NaMgAs (space group P4/nmm) | DFT-PBEsol | entropy at 298.15 K 102.48 J/(mol K)
KScO2 (space group R-3m) | PET-OMAD-S (machine-learned potential) | entropy at 298.15 K 83.44 J/(mol K)
hexagonal zinc telluride (ZnTe) (space group P6_3mc), under 3 GPa pressure | DFT-PBEsol | entropy at 298.15 K 80.40 J/(mol K) [expt.: ZnTe (F-43m) at ambient pressure: standard entropy = 78.2 J/(mol K) (298 K)]
3R delafossite YCuO2 | PET-OMAD-S (machine-learned potential) | entropy at 298.15 K 93.52 J/(mol K)
AgAl3 (space group P4/mmm) | PET-OMAD-S (machine-learned potential) | entropy at 298.15 K 124.36 J/(mol K)
KYO2 (space group R-3m) | DFT-PBEsol | entropy at 298.15 K 95.56 J/(mol K)
NbAl (space group I41/amd) | PET-OMAD-S (machine-learned potential) | entropy at 298.15 K 54.86 J/(mol K)
cadmium germanium nitride (CdGeN2) (space group R-3m) | PET-OMAD-S (machine-learned potential) | entropy at 298.15 K 88.48 J/(mol K)
Ru2Pt (space group P-3m1) | PET-OMAD-S (machine-learned potential) | entropy at 298.15 K 96.18 J/(mol K)
KCdSb (space group P4/nmm) | PET-OMAD-S (machine-learned potential) | entropy at 298.15 K 141.51 J/(mol K)
ordered Sc0.75Al0.25N (space group I4/mmm) | PET-OMAD-S (machine-learned potential) | entropy at 298.15 K 31.38 J/(mol K)
ordered Si0.5Sn0.5 (space group P3m1) | PET-OMAD-S (machine-learned potential) | entropy at 298.15 K 32.57 J/(mol K)
ordered ZnS0.5Te0.5 (space group P3m1) | DFT-PBEsol | entropy at 298.15 K 72.16 J/(mol K)
CuAu-I-type GaAs0.5Sb0.5 | DFT-PBEsol | entropy at 298.15 K 72.52 J/(mol K)
hcp ruthenium (Ru) (space group P6_3/mmc), under 3 GPa pressure | PET-OMAD-S (machine-learned potential) | entropy at 298.15 K 26.42 J/(mol K) [expt.: Ru (hcp, P63/mmc) at ambient pressure: standard entropy = 28.9 J/(mol K) (298 K)]
BAlP2 (space group P-4m2) | PET-OMAD-S (machine-learned potential) | entropy at 298.15 K 66.72 J/(mol K)